{"formula": "TaK2CsPo4", "sg": "I-42m, no. 121", "xc": "r2SCAN+rVV10", "NN Ta–Po separation [Å]": 2.71, "NN K–Po separation [Å]": 3.52, "NN Cs–Po separation [Å]": 3.79}